Simulation summary

According to r2SCAN meta-GGA, a self-trapped hole in Li5ReO6 in C2/m has a trapping energy E_trap of 0.87 eV, an energy level above the valence band maximum of 2.29 eV, a distortion energy E_dist of 1.42 eV and a migration barrier of 0.27 eV.